| formula | space group | method | result |
|---|---|---|---|
| tetragonal calcium beryllium nitride CaBe2N2 | I4/mcm, No. 140 | r2SCANh | cell volume V (60 atoms) 637.2 Å³; volume per atom 10.62 Å³ |
| tetragonal Ca2InO3F | P4/nmm, No. 129 | SevenNet-0 (machine-learned potential) | unit-cell volume (Z = 2) 208.9 Å³; volume per atom 14.92 Å³ |
| Y2Au2Al | Cmmm | rev-vdW-DF2 | cell volume (Z = 2) 222.5 Å³; volume per atom 22.25 Å³ |
| trigonal SbAlPAs | P3m1, No. 156 | SevenNet-0 (machine-learned potential) | volume of the conventional unit cell 323.3 Å³; number of atoms in the cell 12 |